With r²SCAN+rVV10, we obtain for C24H40N2Si2 (P-1, no. 2) a hole mass (at 5° from [110]) of 2.1 m_e and a hole mass (along [1−10]) of 16 m_e.

With r²SCAN+rVV10, we obtain for R3m InSe(0001) on P-3c1 Mg4Nb2O9(0001) a work of separation of 0.39 J/m², a shortest distance across of 2.83 Å and an interface dipole of 0.30 eV.

Calculations on electrons in InNbO4 (Pnc2) with HSE06 + spin-orbit coupling yield a Seebeck coefficient at 900 K (doping 1e+18 per cm³) of -833 μV/K, a Seebeck coefficient at 900 K (doping 1e+19 per cm³) of -634 μV/K, a Seebeck coefficient at 900 K (doping 1e+20 per cm³) of -436 μV/K and a Seebeck coefficient at 900 K (doping 1e+21 per cm³) of -237 μV/K.

With r²SCAN+rVV10, we obtain for amorphous germanium-tellurium-sulfur (7 at.% Ge, 38 at.% Te and 55 at.% S) (remark: a learned potential made the glass) a harmonic heat capacity (500 K) of 0.340 J/(g K) and a harmonic heat capacity (600 K) of 0.343 J/(g K).

Calculations on Ta2FePtSn2 (I-42d) with r²SCAN yield a rms displacement at 298 K (Sn, c) of 0.062 Å and a rms displacement at 298 K (Sn, perpendicular to c) of 0.062 Å.

With r²SCAN, we obtain for Cu2AgZn2 (P4/mbm, no. 127) a colour CIELAB (L*) of 85, a colour CIELAB (a*) of 5, a colour CIELAB (b*) of 5 and a colour CIELAB (C*) of 7.

Calculations on Cs3CrF6 (C2/m, no. 12) with r²SCAN+U yield an other spins edge below the valence band top of 2.23 eV and an other spins edge above the conduction band bottom of 0.75 eV.

Calculations on Sr2ScO3I (P4/nmm, no. 129) with r²SCAN+rVV10 yield an exfoliation energy of 16.1 meV/Å², an exfoliation energy of 19 meV/atom and a layer ionisation energy of 6.84 eV.